Simulation summary

With DFT-r2SCAN, we obtain for Ti3TaNb2Ru6 [P-3m1] a volume of the conventional unit cell (Z = 1) of 181.2 Å³.